DFT results

* Ca₂AgGa₃ [Cm]: r2SCAN meta-GGA intrinsic London penetration depth from r²SCAN, with any correction for spin-orbit coupling 58 nm, clean-limit coherence length (r2SCAN, with any SOC correction) 1352 nm, electron–phonon coupling constant times mean square phonon energy (r2SCAN, including any spin–orbit correction) 99 meV², α²F-weighted log-average phonon energy from r2SCAN, including any correction for SOC 12.6 meV